* YAuGa5 in P4/mmm, no. 123: r²SCAN Au–Ga nearest-neighbor distance 2.64 Å, Ga–Ga nearest-neighbor distance 2.89 Å, Y–Ga nearest-neighbor distance 2.98 Å
* NaTlMgI4 in P21/m: r2SCAN+rVV10 Mg–I nearest-neighbor distance 2.70 Å, Na–I nearest-neighbor distance 3.17 Å, Tl–I nearest-neighbor distance 3.42 Å
* Tm5Ir3 in P63/mcm, no. 193: r²SCAN Tm–Ir nearest-neighbor distance 2.80 Å
* KCmGeS4 in P21: r2SCAN+rVV10 Ge–S nearest-neighbor distance 2.18 Å, nearest-neighbour distance d(Cm–S) 2.83 Å, K–S nearest-neighbor distance 3.18 Å
* Ni6GaAl5 in Cmmm, no. 65: r²SCAN Ni–Al nearest-neighbor distance 2.47 Å, Ni–Ga nearest-neighbor distance 2.48 Å
* Mg3RhIn2 in Cmmm: r²SCAN Mg–Rh nearest-neighbor distance 2.76 Å, Mg–In nearest-neighbor distance 2.86 Å, In–In nearest-neighbor distance 3.03 Å
* Ba3CrSn2O9 in C2/m, no. 12: r2SCAN+U Cr–O nearest-neighbor distance 1.93 Å, Sn–O nearest-neighbor distance 2.05 Å, Ba–O nearest-neighbor distance 2.80 Å
* Re2O4Cl5 in P-1: r2SCAN+rVV10 Re–O nearest-neighbor distance 1.66 Å, Re–Cl nearest-neighbor distance 2.20 Å
* Y3Rh2Zn9 in Immm: r²SCAN Zn–Zn nearest-neighbor distance 2.51 Å, Rh–Zn nearest-neighbor distance 2.58 Å, Y–Rh nearest-neighbor distance 2.95 Å, Y–Zn nearest-neighbor distance 2.96 Å
* YHf4N6 in Cmcm, no. 63: r²SCAN Hf–N nearest-neighbor distance 2.03 Å, Y–N nearest-neighbor distance 2.33 Å
* Ba2Ag3In5 in P-4m2, no. 115: r²SCAN Ag–In nearest-neighbor distance 2.74 Å, Ag–Ag nearest-neighbor distance 2.80 Å, In–In nearest-neighbor distance 2.99 Å, Ba–In nearest-neighbor distance 3.69 Å
* RbSrTaS4 in P21/m, no. 11: r2SCAN+rVV10 Ta–S nearest-neighbor distance 2.26 Å, Sr–S nearest-neighbor distance 3.03 Å, Rb–S nearest-neighbor distance 3.35 Å
* KZnPuCl6 in P-31c, no. 163: r2SCAN+rVV10 Zn–Cl nearest-neighbor distance 2.47 Å, Pu–Cl nearest-neighbor distance 2.73 Å, K–Cl nearest-neighbor distance 3.08 Å
* Cs3YTh2Te6 in C2/m, no. 12: r2SCAN+rVV10 Y–Te nearest-neighbor distance 3.12 Å, Th–Te nearest-neighbor distance 3.17 Å, Cs–Te nearest-neighbor distance 3.74 Å
* Rb4BeO3 in P-1, no. 2: r²SCAN Be–O nearest-neighbor distance 1.58 Å, Rb–O nearest-neighbor distance 2.73 Å